Computed values

| compound | space group | system | functional | remark | result |
|---|---|---|---|---|---|
| amorphous Al91Si9 oxide | - | - | r2SCAN+rVV10 | a learned potential made the glass | vibrational entropy at 300 K 1.55 k_B per atom; zero-point energy 92.8 meV/atom |
| RuNi5 | Amm2, no. 38 | +3.6% biaxial strain in the (010) plane, other dimensions held | PBEsol+DMFT | - | electronic heat capacity coefficient γ 74.64 mJ/(mol K²) |